DFT results

| formula | symmetry | case | theory | remark | result |
|---|---|---|---|---|---|
| Ga₂S₃(010) on a hexagonal MoTe₂(0001) substrate | - | - | r²SCAN+rVV10 | - | minimum interfacial distance 2.93 Å |
| MgSnO₃ | Cmcm | - | HSE06 hybrid DFT | - | theoretical density 5.883 g/cc; average distance from each atom to its closest neighbor 2.052 Å; a-axis lattice constant 2.993 Å; unit cell dimension b 9.769 Å; cell parameter along the c axis 7.376 Å; average bond length from Mg to its 8 closest atoms 2.326 Å |
| SrNi₂Rh | R3m | - | r2SCAN meta-GGA | - | bare conduction-electron plasma energy E_p 3.72 eV; minimum principal-axis bare plasma energy ħω_p,min 2.05 eV; lowest bulk plasmon energy 7.25 eV; −ε′/ε″ (633 nm) 0.33; solar absorptance of an opaque sample 43 % |
| BaAu₂GeSe₄ | I222 | - | r²SCAN+rVV10 | without LO-TO splitting | highest optical phonon frequency at Γ 272 cm^-1 |
| V₂ReH | I4̄m2 | - | r2SCAN meta-GGA | - | ρ(300 K) 10 μΩ·cm |
| Ca₂AgSn₃ | Cm | - | r2SCAN meta-GGA | - | ⟨ε_2^inter⟩ (800–2500 nm) 34 |
| Na₂MgGeO₄ | Pc | - | HSE06 hybrid DFT | - | calculated smallest direct gap 5.26 eV; calculated fundamental gap including spin–orbit effects 5.16 eV |
| Ni₂RhGa | I4̄m2 | - | r2SCAN meta-GGA | - | net spin moment 0.4 μ_B/atom |
| La₃MnAlS₇ | P6₃ | - | r²SCAN and HSE06 | - | C11 111 GPa; C12 38.2 GPa; C13 48.0 GPa; C33 68.3 GPa; C44 36.5 GPa |
| Cs₂Pd₃Se₄ | Fmmm | at a temperature of 300 K | r²SCAN+rVV10 | - | median mean free path of heat carriers 15 nm; median velocity of the phonons responsible for heat conduction 1.4 km s⁻¹; median lifetime of heat-carrying phonons 10 ps |
| hexagonal Sm₂O₃ | P3̄m1 | - | r2SCAN meta-GGA | - | gravimetric heat capacity at constant volume (298 K) 0.296 kJ/(kg K) |
| pyrochlore Sc₂Si₂O₇ | Fd3̄m | at p = 2 GPa | HSE06 hybrid DFT | without LO-TO splitting | highest optical phonon frequency at Γ 897 cm^-1 |